DFT results

ordered CdTe0.5Se0.5 (space group R3m) / AMSET without the carriers' screening of phonons (r2SCAN's bands fitted to HSE06's, with spin-orbit coupling) / mobility of electrons at 900 K by AMSET: 109 cm²/(V s) / peak power factor with electrons at 900 K by AMSET: 4.9 μW/(cm K²) / Seebeck coefficient with 10¹⁹ electrons per cm³ at 900 K by AMSET: -183 μV/K / peak figure of merit with electrons at 900 K for an assumed lattice: 0.34 / mobility of electrons at 900 K by AMSET along the second-best axis: 111 cm²/(V s) / rate at which polar phonons scatter electrons in the pure crystal at 900 K: 106.4 per ps
NaMg4P3 (space group R-3m) / AMSET without the carriers' screening of phonons (r2SCAN's bands fitted to HSE06's, with spin-orbit coupling) / mobility of electrons at 900 K by AMSET: 11 cm²/(V s) / peak power factor with electrons at 900 K by AMSET: 15.2 μW/(cm K²) / Seebeck coefficient with 10¹⁹ electrons per cm³ at 900 K by AMSET: -462 μV/K / peak figure of merit with electrons at 900 K for an assumed lattice: 0.85 / mobility of electrons at 900 K by AMSET along the second-best axis: 16 cm²/(V s) / rate at which polar phonons scatter electrons in the pure crystal at 900 K: 351.7 per ps